Calculated properties

r2SCAN+rVV10 predicts that F-43m GaP(110) on F-43m CuBr(110) (remark: not checked against measurements) has a valence band offset ΔE_v (positive if lower in CuBr) of -0.67 eV and a conduction band offset ΔE_c (positive if lower in CuBr) of 0.24 eV.